First-principles data

r2SCAN+rVV10 run on GeO2N [Pm] finished: distance to the convex hull = 147 meV per atom, cohesive energy Ec = 4.93 eV per atom, ρ = 3.48 g cm⁻³
r2SCAN+U run on Rb3BaMn2F9 [#164] finished: distance to the convex hull = 61 meV per atom, ρ = 4.09 g cm⁻³
r2SCAN meta-GGA run on EuSc3(BO3)4 [#15] finished: distance to the convex hull = 11 meV per atom, cohesive energy Ec = 6.86 eV per atom, ρ = 3.98 g cm⁻³
r2SCAN meta-GGA run on Sr3ZnIrO6 [C2/c] finished: distance to the convex hull = 0.0 meV per atom, cohesive energy Ec = 5.08 eV per atom, ρ = 6.83 g cm⁻³, E_form (SOC) = -2.270 eV per atom